Computed values

tetragonal TiTa2Ru5Al2 (space group P4/mmm) / DFT (LDA) / unit cell volume (Z = 1) 141.0 Å³ / volume per atom 14.10 Å³
tetragonal Fe2CuAl3 (space group P4/mmm) / DFT-PBEsol / unit cell volume (6 atoms) 71.22 Å³ / volume per atom 11.87 Å³
Ca2NiPd3 (space group R-3m) / DFT-r2SCAN / unit cell volume (hexagonal axes, 18 atoms) 320.9 Å³
GdZnSn (space group P3m1) / DFT-r2SCAN / unit cell volume 71.58 Å³ / number of formula units Z 1 / volume per atom 23.86 Å³
antifluorite dirubidium oxide / r2SCAN+D4 / unit cell volume (12 atoms) 306.0 Å³
monoclinic Cd2HgCl6 (space group C2/m) / PBE+D3(BJ) / unit cell volume 456.5 Å³ / number of atoms in the cell 18
tetragonal CaMg2Sb2 (space group I4/mmm) / SG4 / unit cell volume (10 atoms) 270.6 Å³ / volume per atom 27.06 Å³
tetragonal KNaZn2Bi2 (space group P4mm) / AM05 / unit cell volume 173.8 Å³ / number of formula units Z 1
orthorhombic La2Fe2AlSn (space group Pnma) / DFT-PBE / unit cell volume (24 atoms) 517.7 Å³
rhombohedral Cs3(PF6)2I (space group R-3c) / r2SCAN+rVV10 / unit cell volume (hexagonal axes) 2235 Å³ / number of formula units Z 6
monoclinic AgNaZn3O4 (space group Cm) / DFT-PBEsol / unit cell volume 229.7 Å³ / number of formula units Z 2 / volume per atom 12.76 Å³
TiPtS3Te (space group P3m1) / DFT (LDA) / unit cell volume 116.2 Å³ / number of atoms in the cell 6